Calculated properties

formula & space group & method & result \\
\hline
rhombohedral CS$_{2}$ & No. 167 & r2SCAN+D3(BJ) & cell volume V (hexagonal axes) 1871 Å³; number of atoms in the cell 72 \\
orthorhombic Nb$_{2}$VC$_{2}$ & No. 71 & r2SCAN & volume of the unit cell 121.2 Å³; number of formula units Z 2 \\